PbFCl-type CaIF by r²SCAN+rVV10 => unit cell volume 143.2 Å³, number of atoms in the cell 6, volume per atom 23.86 Å³
Cs$_2$SbCl$_6$ in Fm$\bar{3}$m by r²SCAN+rVV10 => unit cell volume (Z = 4) 1090 Å³
Co$_2$GeSb$_3$ in Pm by r2SCAN => unit cell volume 113.9 Å³, number of formula units Z 1, volume per atom 18.99 Å³
Na2ZnS2 in P-4m2 by r2SCAN => volume of the conventional unit cell (Z = 1) 96.85 Å³, volume per atom 19.37 Å³